First-principles data

## baddeleyite-type HfO$_{2}$, C at the O position next to In at the Hf position
HSE results
remark: the host may rearrange around C_O–In_Hf(+2)
M$_{tot}$ (q = +2): 1 Bohr magnetons

## tetragonal SrTiO3 [I4/mcm], Mg on Ti's site
HSE results
remark: sensitive to the host's soft mode; the perfect host can distort, which the reference lacks
M$_{tot}$ (q = -2): 0 Bohr magnetons

## monoclinic ZrO$_{2}$, Sc at the Zr position next to an O monovacancy
HSE results
M$_{tot}$ (q = +2): 1 Bohr magnetons
M$_{tot}$ (q = +1): 0 Bohr magnetons
M$_{tot}$ (q = 0): 1 Bohr magnetons
M$_{tot}$ (q = -1): 0 Bohr magnetons

## 4H-SiC [P6$_{3}$mc, #186], interstitial C next to the F interstitial
HSE results
remark: the host may rearrange around C_i–F_i(+3)
M$_{tot}$ (q = +3): 0 Bohr magnetons

## α-Al$_{2}$O$_{3}$ [R$\bar{3}$c, #167], Ge at the Al position next to N at the O position
HSE results
M$_{tot}$ (q = +2): 0 Bohr magnetons
M$_{tot}$ (q = +1): 1 Bohr magnetons
M$_{tot}$ (q = 0): 0 Bohr magnetons
M$_{tot}$ (q = -2): 0 Bohr magnetons

## rhombohedral AlLaO$_{3}$ [R$\bar{3}$c, #167], Ca at the La position next to the H interstitial
HSE results
M$_{tot}$ (q = +1): 1 Bohr magnetons
M$_{tot}$ (q = 0): 0 Bohr magnetons
M$_{tot}$ (q = -2): 0 Bohr magnetons

## wurtzite BeO [P6$_{3}$mc, #186], F at the O position next to F at the O position
HSE results
M$_{tot}$ (q = +2): 0 Bohr magnetons
M$_{tot}$ (q = 0): 0 Bohr magnetons
M$_{tot}$ (q = -2): 0 Bohr magnetons